Calculated properties

K2LiF4 in C2/m by r2SCAN meta-GGA => nearest-neighbour Li–F distance 1.94 Å, nearest-neighbour K–F distance 2.66 Å
CuCrSe4 in P21/c by r2SCAN meta-GGA => nearest-neighbour Se–Se distance 2.39 Å, nearest-neighbour Cr–Se distance 2.53 Å, nearest-neighbour Cu–Se distance 2.55 Å
Cu(NH3)2CO3 in P21/c by r2SCAN+rVV10 => nearest-neighbour N–H distance 1.02 Å, nearest-neighbour C–O distance 1.26 Å, nearest-neighbour Cu–N distance 1.97 Å
LaZn2Ga in P63/mmc by r2SCAN meta-GGA => nearest-neighbour Zn–Ga distance 2.64 Å, nearest-neighbour La–Zn distance 3.08 Å
Rb3TeO3F3 in R3 by r2SCAN meta-GGA => nearest-neighbour Te–O distance 1.83 Å, nearest-neighbour Te–F distance 2.02 Å, nearest-neighbour Rb–O distance 2.70 Å, nearest-neighbour Rb–F distance 2.75 Å
Na2PtS2 in Cmc21 by r2SCAN meta-GGA => nearest-neighbour Pt–S distance 2.36 Å, nearest-neighbour Na–S distance 2.82 Å
La4PtSeS2 in P2/m by r2SCAN+rVV10 => nearest-neighbour La–S distance 2.92 Å, nearest-neighbour La–Pt distance 2.93 Å, nearest-neighbour La–Se distance 3.02 Å
Ta5RhPt4 in P4/mmm by r2SCAN meta-GGA => nearest-neighbour Ta–Rh distance 2.77 Å, nearest-neighbour Pt–Pt distance 2.81 Å, nearest-neighbour Ta–Ta distance 2.81 Å
BaSrY4Cu2O10 in Pmc21 by r2SCAN+U => nearest-neighbour Cu–O distance 1.97 Å, nearest-neighbour Y–O distance 2.28 Å, nearest-neighbour Sr–O distance 2.52 Å, nearest-neighbour Ba–O distance 2.55 Å
Pb5Cu(SeO3)4Cl4 in C2/c by r2SCAN+U => nearest-neighbour Se–O distance 1.68 Å, nearest-neighbour Cu–O distance 2.00 Å, nearest-neighbour Pb–O distance 2.46 Å, nearest-neighbour Cu–Cl distance 2.67 Å, nearest-neighbour Pb–Cl distance 2.94 Å
La3FeO7 in Cmcm by r2SCAN+U => nearest-neighbour Fe–O distance 1.88 Å, nearest-neighbour La–O distance 2.30 Å
LaYH2Cl4 in P-6m2 by r2SCAN+rVV10 => nearest-neighbour La–H distance 2.24 Å, nearest-neighbour Y–H distance 2.24 Å, nearest-neighbour Y–Cl distance 2.82 Å, nearest-neighbour La–Cl distance 2.90 Å